Calculated properties

CsRbGa2TaO5(AsO4) (P21) by r2SCAN, harmonic -> ratio of upper to lower edge energy of the lowest-energy phonon gap with the r2SCAN meta-GGA (taken as 1 if gapless) 1.29, r2SCAN ZPE 63.9 meV/atom, S_vib(298 K, r2SCAN) 376 J/(mol K)